Calculated properties

GGA-PBEsol gives FePtNi in Amm2 a net spin moment of 1.28 μB per atom. r²SCAN gives W2RuIr9 in P4/mmm a net spin moment of 0.00 μB per atom. r²SCAN+rVV10 predicts that HgSb2 in I4122 has a net spin moment of 0.00 μB per atom. r²SCAN predicts that Y6Co2Zn in Immm has a net spin moment of 0.00 μB per atom. r²SCANh predicts that NaCu2TaSe4 in Ama2 has a net spin moment of 0.00 μB per atom. r²SCAN predicts that CaV6O16 in Pm has a net spin moment of 0.00 μB per atom. LDA gives MoCo4Al3 in P4/mmm a net spin moment of 0.33 μB per atom. r²SCAN+rVV10 gives Tl3USn2S6 in C2/m a net spin moment of 0.00 μB per atom. r²SCAN predicts that HfTi2C2 in R-3m has a net spin moment of 0.00 μB per atom. r²SCAN gives Zr5Au3 in P63/mcm a net spin moment of 0.21 μB per atom. r²SCAN predicts that Ti2V4Ga3N3 in C2/c has a net spin moment of 0.00 μB per atom. r²SCAN gives Fe6Ge2B in P-62m a net spin moment of 1.52 μB per atom.